We ran WC on Be2Li2PSb in P4mm and found that its volume of the conventional unit cell (6 atoms) is 92.24 Å³.
We ran PBEsol+U on Ti2SrBaO6 in P4mm and found that its unit cell volume (10 atoms) is 122.5 Å³.
When Sn2NaAgCl6 in R3 is calculated with DFT-HSE06, the volume of the conventional unit cell (hexagonal axes) is 928.5 Å³ and the number of atoms in the cell is 30.
When RbNa2Pa2O7 in I4/mmm is calculated with DFT-r2SCAN, the unit cell volume is 381.6 Å³ and the number of formula units Z is 2.